Crystal	Space group	Method	Lowest optical phonon frequency at Γ (imaginary shown as negative) [cm^-1]
MgLa₂Zn₃Al₄ intermetallic	P-4m2, tetragonal	PET-MAD-S 1.6 (machine-learned potential)	75.13
NbZrCN	R3m, rhombohedral	hybrid DFT (HSE06)	156.5
Mg₆HgS₆Se	R3m, rhombohedral	DFT (r2SCAN)	22.23
MoPtAl₂ intermetallic	P4/mmm, tetragonal	HSEsol+SOC	103.0